Calculated properties

1. In$_5$Ir$_2$ (#15): r2SCAN volume of the unit cell 578.4 Å³, number of atoms in the cell 28, volume per atom 20.66 Å³
2. Ni$_2$SnZr (#225): HSE06 volume of the unit cell (16 atoms) 244.6 Å³